Computed values

| formula | symmetry | theory | result |
|---|---|---|---|
| La2Pt3AuSi4 | P-4m2 | r2SCAN meta-GGA | permittivity at 633 nm (ε1) 2.2; permittivity at 633 nm (ε2) 13 |
| Hf2Co12B7 | P-6, no. 174 | r2SCAN meta-GGA | nearest neighbours (Co–B) 1.98 Å; nearest neighbours (Hf–B) 2.56 Å |
| SrZnPdF6 | P312, no. 149 | r2SCAN meta-GGA | bulk modulus 71 GPa |
| Cu4HfTe4 | I-42m, no. 121 | r²SCAN+rVV10 and r²SCAN | hole Frohlich coupling 0.132; hole polaron binding 3.0 meV; hole polaron mass 0.70 m_e; mean longitudinal polar phonon 22 meV |